{"compound": "ZnGaAlS4", "space_group": "I-4", "system": "-2.4% biaxial strain in the (001) plane", "method": "PBEsol+D3(BJ)", "average electron effective mass [m0]": 0.26}
{"compound": "AgSc2AsSe2", "space_group": "I-4m2", "method": "GGA-PBEsol", "average electron effective mass [m0]": 1.08}
{"compound": "CuZnV2O7", "space_group": "C2", "method": "r²SCAN", "average electron effective mass [m0]": 3.40}
{"compound": "KYS2", "space_group": "R-3m", "method": "r²SCAN", "average electron effective mass [m0]": 0.57}
{"compound": "NiPdCl6", "space_group": "P-31c", "method": "r2SCAN+U+rVV10", "average electron effective mass [m0]": 4.70}
{"compound": "Na2CeN2", "space_group": "P-3m1", "method": "r2SCAN+rVV10", "average electron effective mass [m0]": 12.00}
{"compound": "Li2CdGa2O5", "space_group": "C222", "method": "r²SCAN", "average electron effective mass [m0]": 0.46}
{"compound": "K2SnH5F", "space_group": "I4mm", "method": "LDA", "average electron effective mass [m0]": 0.45}
{"compound": "Rb2NaBP2", "space_group": "C2/m", "method": "r2SCAN+rVV10", "average electron effective mass [m0]": 0.97}
{"compound": "HgBeS2", "space_group": "Cm", "method": "r²SCAN", "average electron effective mass [m0]": 0.24}
{"compound": "C6H6Au2N4Sn", "space_group": "C2/c", "method": "r2SCAN+rVV10", "average electron effective mass [m0]": 0.61}
{"compound": "ordered AlP0.2As0.6Sb0.2", "space_group": "C222", "system": "C2 order with 40% unlike pairs", "method": "GGA-PBEsol", "average electron effective mass [m0]": 0.22}
{"compound": "Cu2SiSe2Te", "space_group": "Imm2", "method": "HSE", "average electron effective mass [m0]": 0.26}
{"compound": "Cs4CuAgAs2", "space_group": "C2/m", "method": "SCAN", "average electron effective mass [m0]": 0.43}
{"compound": "TlGa(SO4)2F2", "space_group": "P2_1/c", "method": "r2SCAN+rVV10", "average electron effective mass [m0]": 1.14}
{"compound": "CoSc7Br12", "space_group": "R-3", "method": "r2SCAN+rVV10", "average electron effective mass [m0]": 10.00}
{"compound": "MgAs2Se4", "space_group": "C2/m", "method": "r²SCAN", "average electron effective mass [m0]": 0.19}
{"compound": "CrSeBr", "space_group": "P3m1", "method": "rVV10", "remark": "doubtful", "average electron effective mass [m0]": 0.62}
{"compound": "AlPO4", "space_group": "C2", "method": "r²SCAN", "average electron effective mass [m0]": 0.59}
{"compound": "NaPSe3", "space_group": "C2/m", "method": "GGA-PBEsol", "remark": "doubtful", "average electron effective mass [m0]": 0.64}
{"compound": "Na5CeS4", "space_group": "Immm", "method": "r2SCAN+rVV10", "average electron effective mass [m0]": 14.00}
{"compound": "CsRbPdH2", "space_group": "R3m", "method": "r2SCAN+rVV10", "average electron effective mass [m0]": 0.83}
{"compound": "NiTiMoO6", "space_group": "P4_2nm", "method": "r2SCAN+U", "average electron effective mass [m0]": 2.20}
{"compound": "KLi2SbSe3S", "space_group": "Cm", "method": "r²SCAN", "average electron effective mass [m0]": 0.60}